Simulation summary

ordered Sc2Se0.5S2.5 [No. 12], at 600 kelvin by r2SCAN meta-GGA -> 100 × F_cubic/F_harmonic at classical thermal displacements 27, four-phonon share of heat-carrying phonon scattering in per cent 11, percentage contribution of tunneling to thermal conductivity 11
cubic Hf3N4, at 600 kelvin by r2SCAN meta-GGA -> 100 × F_cubic/F_harmonic at classical thermal displacements 14, four-phonon share of heat-carrying phonon scattering in per cent 9, percentage contribution of tunneling to thermal conductivity 20
Sr2Al2GeO7 [P21], at 600 K by r2SCAN meta-GGA -> 100 × F_cubic/F_harmonic at classical thermal displacements 22, four-phonon share of heat-carrying phonon scattering in per cent 17, percentage contribution of tunneling to thermal conductivity 31
PrCuS2 [P21/c], at 300 K by r2SCAN meta-GGA -> 100 × F_cubic/F_harmonic at classical thermal displacements 20, four-phonon share of heat-carrying phonon scattering in per cent 24, percentage contribution of tunneling to thermal conductivity 22
LaAsP4 [No. 11], at 600 kelvin by r2SCAN meta-GGA -> 100 × F_cubic/F_harmonic at classical thermal displacements 24, four-phonon share of heat-carrying phonon scattering in per cent 10, percentage contribution of tunneling to thermal conductivity 7
GaSe [C2/m], at 300 K by r2SCAN+rVV10 -> 100 × F_cubic/F_harmonic at classical thermal displacements 17, four-phonon share of heat-carrying phonon scattering in per cent 7, percentage contribution of tunneling to thermal conductivity 1
Sr3Fe2O5 [No. 71], at 600 kelvin by r2SCAN+U -> 100 × F_cubic/F_harmonic at classical thermal displacements 22, four-phonon share of heat-carrying phonon scattering in per cent 13, percentage contribution of tunneling to thermal conductivity 21
Nb5Si3 [No. 140], at 300 kelvin by r2SCAN meta-GGA -> 100 × F_cubic/F_harmonic at classical thermal displacements 11, four-phonon share of heat-carrying phonon scattering in per cent 2, percentage contribution of tunneling to thermal conductivity 1